Computed values

1. FeNi2Ge2As (Pnma): DFT (PBEsol) shear modulus 78 GPa, Young's modulus of elasticity 201 GPa
2. BaCaMgP2 (Cmc21): r2SCAN+rVV10 shear modulus 33 GPa, Young's modulus of elasticity 80 GPa